Calculated properties

crystal & symmetry & method & result \\
\hline
SbSi₂Ta₄Ti & I4/mcm & DFT (r2SCAN) & unit cell volume 530.9 Å³; number of formula units Z 4 \\
PtAs2 & Pa-3 & DFT (PBE) & unit cell volume (Z = 4) 223.8 Å³ \\
NaAcN2H2 & Cm & DFT (r2SCAN) & unit cell volume 162.4 Å³; number of atoms in the cell 12 \\
GaInSeTe & R3m & PET-OMAD-S+D3(BJ) (machine-learned potential) & unit cell volume (hexagonal axes) 331.2 Å³; number of atoms in the cell 12 \\
BaCuO₅Pu & C2/c & r2SCAN+U & unit cell volume (32 atoms) 493.4 Å³ \\
FeVMoO7 & P-1 & r2SCAN+U & unit cell volume 287.6 Å³; number of formula units Z 2 \\
Ba9Ca17CrO27 & Cm & r2SCAN0 & unit cell volume 1700 Å³; number of atoms in the cell 108; volume per atom 15.74 Å³ \\
O₄PTlZn & P2₁ & DFT (r2SCAN) & unit cell volume 420.8 Å³; number of formula units Z 4; volume per atom 15.03 Å³ \\